Task: estimate the SevenNet-0 (machine-learned potential) result for La7Al intermetallic (space group Fm-3m).
Answer: cell volume (Z = 4) 1081 Å³

Q: What does r2SCANh give for Ba2InSbSe5 (space group Cmc2_1)?
A: The cell volume (Z = 4) is 1098 Å³ and the volume per atom is 30.50 Å³.

Q: What does rev-vdW-DF2 give for the vanadium platinum telluride VPtTe4 (space group P2/m)?
A: The volume of the unit cell (Z = 1) is 154.9 Å³.

Task: estimate the r²SCAN result for TiSi2O6 (space group C2/c).
Answer: volume of the unit cell 503.3 Å³, number of formula units Z 4 and volume per atom 13.98 Å³

Task: estimate the r2SCAN+rVV10 result for Hf6ZnBi2 (space group P-62m).
Answer: unit cell volume (Z = 1) 194.2 Å³ and volume per atom 21.58 Å³

Task: estimate the r²SCAN result for chalcopyrite ZnSiSb2.
Answer: conventional cell volume (16 atoms) 439.4 Å³

Task: estimate the r²SCAN result for In2Ga3P4Sb (space group Cm).
Answer: volume of the unit cell 477.4 Å³, number of formula units Z 2 and volume per atom 23.87 Å³

Q: What does r2SCAN+rVV10 give for BaHfAs2 (space group P63/mmc)?
A: The unit cell volume (8 atoms) is 208.2 Å³ and the volume per atom is 26.03 Å³.

Q: What does GGA-PBEsol give for rock-salt CaTe (space group Fm-3m)?
A: The unit-cell volume (Z = 4) is 249.9 Å³ and the volume per atom is 31.24 Å³.

Q: What does PET-OMat-S (machine-learned potential) give for SnCd3SSe3 (space group R3m)?
A: The volume of the unit cell (hexagonal axes, 24 atoms) is 576.1 Å³ and the volume per atom is 24.00 Å³.

Q: What does PBE+D3(BJ) give for WMoS4 (space group P-6m2)?
A: The cell volume V is 104.0 Å³ and the number of atoms in the cell is 6.

Q: What does r²SCAN give for m-LiMnO2?
A: The conventional cell volume is 73.28 Å³, the number of formula units Z is 2 and the volume per atom is 9.160 Å³.

Q: What does GGA-PBEsol give for Sr5Sb3O12 (space group P-1)?
A: The cell volume V (20 atoms) is 291.2 Å³.

Task: estimate the PET-OMat-S (machine-learned potential) result for HfVW (space group Imma).
Answer: unit cell volume (12 atoms) 207.7 Å³ and volume per atom 17.31 Å³

Q: What does GGA-PBEsol give for InGa5N3As3 (space group Pmm2)?
A: The unit cell volume (Z = 1) is 204.8 Å³.

Q: What does GGA-PBE give for the cesium indium iodide CsInI4 (space group P6_222)?
A: The volume of the conventional unit cell is 1348 Å³, the number of atoms in the cell is 18 and the volume per atom is 74.88 Å³.

Q: What does GGA-PBE give for CuC6 (space group P6/mmm)?
A: The cell volume (7 atoms) is 66.07 Å³.

Q: What does revPBE+D3 give for stibnite (Sb2S3)?
A: The volume of the conventional unit cell (Z = 4) is 451.0 Å³.

Task: estimate the GGA-PBEsol result for the europium gallium oxide EuGaO3 (space group C2/m).
Answer: volume of the unit cell (20 atoms) 274.7 Å³

Q: What does r²SCAN give for Mg3Cd2ZnS6 (space group P3m1)?
A: The volume of the conventional unit cell (12 atoms) is 276.6 Å³.

Q: What does DFT-LDA give for ReRuFeAl (space group F-43m)?
A: The unit cell volume (Z = 4) is 203.4 Å³.

Task: estimate the GGA-PBE result for the scandium tungsten nickel silicide Sc3W2NiSi3 (space group Amm2).
Answer: unit cell volume 294.3 Å³ and number of atoms in the cell 18

Task: estimate the GGA-PBEsol result for CO2 (space group P6_222).
Answer: volume of the unit cell 72.50 Å³ and number of atoms in the cell 9

Q: What does PET-OMat-S (machine-learned potential) give for NbCu (space group P4/mmm)?
A: The conventional cell volume (2 atoms) is 30.34 Å³.